Computed values

* monoclinic BT2 (space group C2), conduction electrons: HSE06 + SOC Seebeck coefficient at 600 K and a carrier concentration of 1e+18 cm⁻³ -608 uV/K, Seebeck coefficient at 600 K and a carrier concentration of 1e+19 cm⁻³ -410 uV/K, Seebeck coefficient at 600 K and a carrier concentration of 1e+20 cm⁻³ -219 uV/K, Seebeck coefficient at 600 K and a carrier concentration of 1e+21 cm⁻³ -72 uV/K
* hexagonal PtNdSb (space group P6₃mc): r2SCAN R(450 nm) 41 %, R(550 nm) 48 %, R(633 nm) 51 %, R(650 nm) 51 %
* monoclinic Sn₃GeSi₈ (space group Cm), -2.25% uniaxial deformation along [001], cell otherwise fixed: r2SCAN ⟨dNN⟩ 2.404 angstrom, shortest Sn–neighbor distance in the first coordination shell 2.499 angstrom, longest Sn–X distance (X = first-shell neighbor) 2.715 angstrom
* Li4BiInO6 (space group C2): r2SCAN electric field gradient Vzz at Bi 5.04 ×10²¹ V/m², (Vxx − Vyy)/Vzz at the Bi site 0.96, absolute value of eQV_zz/h at the bismuth nucleus 51.4 MHz, highest Bi NQR frequency 7.89 MHz, electric field gradient Vzz at In 3.17 ×10²¹ V/m², (Vxx − Vyy)/Vzz at the In site 0.02